## trigonal Si<sub>3</sub>C (P-3m1)
MEAM (force field) results
frequency of the lowest Γ-point optical mode (negative values denote imaginary frequencies): -56.86 cm^-1

## hexagonal Y<sub>2</sub>AgAuS<sub>4</sub> (P-6m2), (0001) face, terminated by a half layer of Ag, with S beneath
r2SCAN+rVV10 results
γ<sub>surf</sub>: 0.4 J/m2

## tetragonal Ta<sub>2</sub>FeNiSn<sub>2</sub> (I-42d)
r2SCAN results
formation energy relative to the convex hull: 0.0 meV/atom
cohesive energy of the solid: 5.45 eV per atom
ρ<sub>calc</sub>: 11.3 g cm⁻³
energy of formation including the spin-orbit interaction: -0.159 eV per atom

## monoclinic Sc<sub>4</sub>C<sub>7</sub> (P2<sub>1</sub>/c)
r2SCAN results
formation enthalpy: -0.4 eV per atom

## tetragonal ordered Zr<sub>1.5</sub>Ti<sub>0.5</sub>Rh (P4mm)
r2SCAN results
C11: 217 GPa
C12: 119 GPa
C13: 115 GPa
C33: 192 GPa
C44: 66.6 GPa
C66: 55.7 GPa

## cubic MoAl (Fd-3m), (001) face, thickness t = 9.3 Å
PBEsol results
WF: 4.0 eV

## tetragonal MnGa (I4/mmm)
r2SCAN results
Mn-site V<sub>zz</sub>: -1.38 ×10²¹ V/m²
(V<sub>xx</sub> − V<sub>yy</sub>)/V<sub>zz</sub> at the Mn site: 0.00
modulus of the manganese nuclear quadrupole coupling e²Qq/h: 11.0 MHz
highest zero-field quadrupole resonance frequency of the Mn nuclei: 3.30 MHz
Ga-site V<sub>zz</sub>: -7.00 ×10²¹ V/m²
(V<sub>xx</sub> − V<sub>yy</sub>)/V<sub>zz</sub> at the Ga site: 0.00

## monoclinic CsLaP<sub>4</sub>O<sub>12</sub> (P2<sub>1</sub>)
r2SCAN results
remark: signs depend on the cell's orientation
r43 (electronic contribution): 0.11 pm/V
r32 (electronic contribution): 0.11 pm/V
r12 (electronic contribution): -0.06 pm/V
r41 (electronic contribution): -0.02 pm/V
r22 (electronic contribution): -0.26 pm/V
r63 (electronic contribution): -0.02 pm/V

## tetragonal Sr<sub>2</sub>PdIn<sub>8</sub> (P4/mmm)
r2SCAN results
modulus of the palladium nuclear quadrupole coupling e²Qq/h: 19.3 MHz
highest zero-field quadrupole resonance frequency of the Pd nuclei: 5.79 MHz

## BaRh2Si2 (P21/c), (010) surface, 10.0 Å film
r2SCAN results
density of states within about 0.2 eV of the Fermi energy: 0.455 states/eV per atom

## monoclinic La<sub>6</sub>OsPt<sub>2</sub>Cl<sub>3</sub> (C2/m)
r2SCAN+rVV10 results
unscreened Drude plasma energy: 2.45 eV
minimum unscreened ħω_p over polarizations: 1.19 eV
lowest plasmon excitation energy: 11.13 eV
total solar absorptance of an opaque surface: 59 %
fraction of daylight transmitted by a 10-nm-thick film: 61 %
width of the photon-energy range with hyperbolic dispersion: 0.00 eV

## a-HfSiO<sub>4</sub>, chlorine interstitial defect
HSE06 results
remark: this method missed its lab check; a learned potential made the glass; only 2 of 6 sites gave a value
SD of vertical charge transition level from E<sub>VBM</sub> across defect sites (q: -1 → 0): 0.00 eV